r²SCAN+rVV10 gives NiSi2(110) (Fm-3m) grown on Ca3BiN(110) (Pm-3m) (remark: this method failed a lab check: work of separation) a work of separation W_sep of 1.07 J/m2.

r2SCAN meta-GGA gives orthorhombic Ba2TaN3 (Cmce) a nearest-neighbour Ta–N distance of 1.91 angstrom and a nearest-neighbour Ba–N distance of 2.77 angstrom.

r2SCAN meta-GGA predicts that tetragonal Fe4Al2C (I41/amd) has a bulk modulus B of 156 GPa.

r2SCAN meta-GGA gives tetragonal TbCoSi (P4/nmm) an ε2^inter(3 eV) of 9.2 and an ε2^inter(5 eV) of 8.9.

HSE06 hybrid DFT predicts that Cl on O's site in Sb2(SO4)3 (P21/c) (site 4e at 0.09 0.55 0.24) has a transition level (1-/1+) above Ev of 2.77 eV and a transition level (1-/1+) below Ec of 2.81 eV.

r²SCAN with HSE06's shift gives glassy In2O3-ZnO-Ga2O3 (24.6 mol% ZnO and 6.1 mol% Ga2O3, balance In2O3) (remark: a learned potential made the glass) a RI at 633 nm of 2.141.

r2SCAN meta-GGA gives CuTaF6 (R-3) a density of states effective mass for electrons of 12 mₑ, a conduction-band effective DOS at 300 K of 1e+21 cm⁻³, a spacing of the two lowest CBs of 0.03 eV, an effective mass of holes of 6.6 mₑ, a valence-band density-of-states effective mass of 26 mₑ and a 300 K effective density of valence-band states NV of 3.3e+21 cm⁻³.

r²SCAN+rVV10 predicts that BaYAuSe3 (C2/m) has a zz component of the Ba electric-field-gradient tensor in its principal axis system of 4.18 ×10²¹ V/m², a quadrupole asymmetry parameter for barium of 0.31, a Ba quadrupolar coupling constant CQ (absolute value) of 23.9 MHz, a highest Ba NQR frequency of 12.1 MHz, a zz component of the Y electric-field-gradient tensor in its principal axis system of 2.28 ×10²¹ V/m² and a quadrupole asymmetry parameter for yttrium of 0.79.

DFT (PBEsol) predicts that hexagonal Zr3O2S (P63/mmc) has an elastic constant C33 of 293.6 GPa, an elastic constant C44 of 141.9 GPa, a Voigt-Reuss-Hill Poisson ratio ν_VRH of 0.314, a longitudinal sound velocity vl (polycrystalline) of 6.593 km s⁻¹, a transverse acoustic velocity vT in polycrystalline form of 3.432 km s⁻¹ and an elastic Debye temperature θD of 480.6 K.

r2SCAN meta-GGA gives cubic Mo3Cr3C (Fd-3m) a Mo 4d orbital occupancy per atom of 5.1, a Mo 4d-band center vs. EF (occupied states) of -2.89 eV, a Cr 3d orbital occupancy per atom of 5.1, a Cr 3d-band center vs. EF (occupied states) of -2.18 eV, a C 2p orbital occupancy per atom of 3.2 and a C 2p-band center vs. EF (occupied states) of -4.99 eV.

r2SCAN meta-GGA predicts that KIrPtGe2 (I-4m2) has a DOS(EF) (with SOC) of 0.23 per eV per atom.

r2SCAN meta-GGA predicts that the (100) surface of orthorhombic HoPdGa (Pnma) (Ho-terminated, with Ga beneath) has an isotropic part of the surface stress tensor (positive for tension) of 0.4 N/m.

HSE06 hybrid DFT gives a zinc-site vacancy (V_Zn) in orthorhombic Sr2ZnPdO5 (Cmc21) a double donor level (1+/2+) above Ev of 0.26 eV, a double donor level (1+/2+) below Ec of 1.65 eV, a donor level (0/1+) above Ev of 0.46 eV, a donor level (0/1+) below Ec of 1.46 eV, an acceptor level (1-/0) above Ev of 1.08 eV and an acceptor level (1-/0) below Ec of 0.84 eV.

r2SCAN meta-GGA gives the (001) surface of tetragonal GdNi2B2 (I4/mmm) a surface energy per unit area of 1.83 J/m2.

r2SCAN meta-GGA predicts that orthorhombic WCr5 (Cmmm) has a bare intraband plasma frequency ħω_p of 3.27 eV, a minimum unscreened ħω_p over polarizations of 2.83 eV, a lowest plasmon energy ħω_pl of 17.14 eV, a solar energy absorption of an opaque layer of 45 %, a visible light transmittance of a 10 nm film of 11 % and a hyperbolic window width of 0.00 eV.

r2SCAN meta-GGA predicts that orthorhombic Sr6Ag5 (Immm) has an abs. cross section per particle volume (small sphere in water, 400–700 nm) of 43 μm²/μm³ and an abs. cross section per particle volume (small sphere in water, 700–1350 nm) of 9.2 μm²/μm³.

r²SCAN+SOC predicts that the (001) surface of tetragonal Cs4CaF5 (I4/m) (film 9.0 angstroms in thickness) has a vacuum work function of 1.80 eV.

r²SCAN+U predicts that rhombohedral SrCr3(BO3)4 (R32) has a plasma energy of 0.69 eV, an rms Fermi velocity ⟨v_F²⟩^(1/2) of 0.86 ×10⁵ m/s, a ρ·λ of 93.6 ×10⁻¹⁶ Ω m², an ωp,min of 0.64 eV, a max. plasma freq. of 0.78 eV and a resistivity–mean free path product along the best axis of 75.6 ×10⁻¹⁶ Ω m².

r2SCAN meta-GGA gives orthorhombic BaZn2Si2O7 (Cmcm) an electron effective mass m* of 0.42 mₑ.

DFT-LDA predicts that La3In2Ga (P-3m1) has a density of states within about 0.2 eV of the Fermi energy of 0.638 states/eV per atom.

r2SCAN meta-GGA predicts that Hf on In's site next to Sn on Ga's site in InGaZnO4 (P2/m) (an ordered alloy) (remark: Hf_In–Sn_Ga(+2) can rearrange into a lower defect) has an Eb (positive = bound) for (Hf_In–Sn_Ga)^{2+} from Hf_In^{1+} + Sn_Ga^{1+} of -0.10 eV.

r2SCAN meta-GGA gives La3YAg2 (Pmc21) a density of states at the Fermi energy of 0.97 per eV per atom.

SOGGA predicts that tetragonal RhAu8 (I4/mmm) (+1.5% [001] uniaxial strain) has a mean atomic volume of 16.4 Å^3/atom.

r²SCAN+rVV10 predicts that SrAg5(0001) (P6/mmm) grown on Al6Ge5(10-11) (R-3c) has a shortest film–substrate distance of 2.57 angstrom.